First-principles data

When PtSr₄As₂ (I4̄2d) (temperature: 600, bands: hse06, carriers: electrons, doping: 19) is calculated with strained cells' stresses (r²SCAN), the longitudinal elastic modulus (AMSET input) is 71 GPa.
We ran strained cells' stresses (r²SCAN+rVV10) on hafnium diselenide (P3̄m1) and found that its longitudinal elastic modulus (AMSET input) is 68 GPa.